Crystal	Symmetry	Method	Result
Br<sub>5</sub>Cs<sub>3</sub>Cu	Ibam, orthorhombic	r²SCAN+rVV10	unit-cell volume (36 atoms) 1356 Å³
Fe3Co2Ni	P4/mmm	DFT (PBEsol)	volume of the conventional unit cell (Z = 1) 66.56 Å³
As<sub>2</sub>PtSi<sub>2</sub>	P2<sub>1</sub>, monoclinic	DFT (r2SCAN)	volume of the unit cell (Z = 2) 184.3 Å³; volume per atom 18.43 Å³
Bi<sub>2</sub>HfMgNi<sub>2</sub>	I-42d, tetragonal	DFT (r2SCAN)	unit cell volume (Z = 4) 476.6 Å³